Simulation summary

[r²SCAN] Ti4Ta2Al3C3 (C2/c): states at the Fermi level per eV per atom of its element (Ti 3d) = 0.61, states at the Fermi level per eV per atom of its element (Ta 5d) = 0.50, states at the Fermi level per eV per atom of its element (Al 3p) = 0.11, states at the Fermi level per eV per atom of its element (C 2p) = 0.030
[r²SCAN] KNaLiVSe4 (I-4): density = 3.293 g/cm³, mean distance to the nearest neighbour = 2.545 Å, lattice constant a = 7.163 Å, lattice constant c = 8.567 Å, mean distance from Na to its 4 nearest neighbours = 2.906 Å, mean distance from Li to its 4 nearest neighbours = 2.600 Å
[r²SCAN] GaRhF6 (R-3): electronic permittivity = 2.93, ionic permittivity = 2.60, refractive index = 1.71, birefringence = 0.044, reflectance below the gap = 0.069, electronic polarisability = 8.68 Å³ per formula unit
[r²SCAN] RhBe8Ga (R-3m): volume = 9 Å³/atom
[r²SCAN+U+rVV10] TlFeCl5 (P-1): largest spin moment within a sphere = 3.88 μB
[r²SCAN] LiAgScAlSe4 (Ama2): energy relative to the I-4 order = 75.04 meV/atom
[r²SCAN] Mg3Ir3CuGa2 (P-62m): states at the Fermi level per eV per atom of its element (Ir 5d) = 0.39, states at the Fermi level per eV per atom of its element (Cu 3d) = 0.036, states at the Fermi level per eV per atom of its element (Ga 4s) = 0.030, states at the Fermi level per eV per atom of its element (Ga 4p) = 0.19
[r²SCAN] CaMgRh2O5 (P2_1/m): volume = 11 Å³/atom
[r²SCAN+rVV10 with HSE06 band edges] tetradymite-type Bi2TeSe2, Sn_Bi defect (remark: further charges may be stable): emission width at 300 K (electron capture at charge 0) = 0.26 eV
[r²SCAN] NbCoRuZn (F-43m): unscreened plasma energy of free electrons = 2.64 eV, lowest plasmon = 15.79 eV, sunlight absorbed by an opaque piece = 43 %, daylight through a 10 nm film = 15 %, mean interband ε2 from 800 to 2500 nm = 36
[r²SCAN+rVV10] Y8GaGe3Se4 (R-3m): states at the Fermi level = 0.45 per eV per atom
[GGA-PBEsol] TaTi2Mo5 (I4/mmm): lowest optical phonon at the zone centre (negative if imaginary) = 130.5 cm⁻¹
[r²SCAN+DMFT at 600 K with a fixed double counting, paramagnetic] YThCo4B4 (P4/mmm): paramagnet's gap by DMFT = 0.0 eV, mass enhancement by DMFT = 1.11, electronic heat capacity coefficient γ by DMFT, per formula unit = 7.4 mJ/(mol K²), largest instantaneous local moment along one axis by DMFT = 1.38 μB, paramagnet's largest lasting local moment along one axis by DMFT = 0.10 μB
[PBEsol+DMFT] Ti2MoSe2Te4 (P3m1): largest lasting moment of a d shell in the paramagnet = 0.188 μB, largest instantaneous moment of a d shell = 1.814 μB, mass enhancement of the quasiparticles = 1.147
[r²SCAN] PdZrO3 (P2_1): net magnetic moment = 0.0 μB/atom
[r²SCAN] Sr2Cu2CoO2S2 (1 1 2) (I4/mmm): surface energy = 0.9 J/m2